Computed values

Q: What does r2SCAN give for Sr2BiAuO6 (space group C2/m)?
A: The elastic constant (C11) is 133 GPa, the elastic constant (C12) is 57.9 GPa, the elastic constant (C13) is 54.6 GPa, the elastic constant (C22) is 182 GPa, the elastic constant (C23) is 116 GPa and the elastic constant (C33) is 232 GPa.

Q: What does r2SCAN+rVV10 give for BaNb4O6(001) [P4/mmm] grown on CdSe(110) [F-43m]?
A: The shortest distance across is 2.26 Å and the interface dipole is -3.05 eV.